DFT-r2SCAN run on RbMn2PTe (space group I4mm) finished: maximal altermagnetic spin-splitting energy = 0.91 eV, average altermagnetic (AM) splitting of opposite-spin bands = 0.335 eV, stabilization energy of the best altermagnetic state over the best non-altermagnetic state = 2.6 meV per magnetic atom
DFT-r2SCAN run on Cr3O8 (space group P-1) finished: mass per unit volume = 3.13 g/cm³, cohesive energy Ec = 4.80 eV/atom
DFT-PBE run on ordered MgSe0.5S0.5 (space group I-42d) finished: net magnetization = 0.00 μ_B/atom
DFT-PBE run on rhombohedral KNbO3 (space group R3m), -0.75% biaxial strain in the (0001) plane (remark: doubtful) finished: hole eff. mass (directional harmonic avg.) = 1.520 m₀
revTPSS run on ordered BaTe0.25Se0.75 (space group Pm-3m) finished: hole eff. mass (directional harmonic avg.) = 0.463 m₀
GW (G₀W₀@PBE) run on Sr2ZnN2 (space group I4/mmm) finished: calculated band-gap energy = 1.70 eV
DFT-r2SCAN run on ZrVSb (space group P-3m1), no spin finished: volume = 19.3 Å3/atom
r2SCAN+rVV10 run on KSrTaO4 (space group P4/nmm) finished: net magnetization = 0.00 μ_B/atom
r2SCAN+D3(BJ) run on NbSnS3Se (space group Cm), sheet, 1 layer finished: energy of cleavage = 0.33 J m-2
MACE-MPA-0 (machine-learned potential) run on Sc2InAlN4 (space group Pmmm) finished: formation energy = -1.13 eV/atom
DFT-PBE run on Mn3Co2Pt5 (space group P2/m), +3.38% shear strain between [001] and [010] finished: density of states within about 0.2 eV of the Fermi energy = 0.825 states/eV per atom, DOS spin polarization near EF = -18.08 %, maximum atom-resolved spin moment = 3.630 μ_B, strain-induced change in total energy = 3.898 meV atom⁻¹, shear stress = 2.589 GPa
DFT-r2SCAN run on CaPr2Cu4P4 (space group P-3m1) finished: volume = 18.6 Å3/atom
DFT-PBEsol run on InAlSb2 (space group P-4m2) finished: Debye temperature derived from elastic moduli = 231.2 K
DFT-PBE run on CaMnFeP2 (100) (space group I-4m2), 7.6 Å film (remark: doubtful) finished: calculated band-gap energy = 0.00 eV
DFT-PBEsol run on Sc4Pt7Ga6 (space group Im-3m) finished: thermal pressure coefficient at 300 K (PBEsol) = 4.90 MPa/K
r2SCAN+rVV10 run on KScO2 (space group P63/mmc) finished: mass per unit volume = 3.57 g/cm³, cohesive energy Ec = 5.80 eV/atom; vs expt.: KScO2 (α-NaFeO2 type, R-3m): density = 3.46 g/cm³ (powder)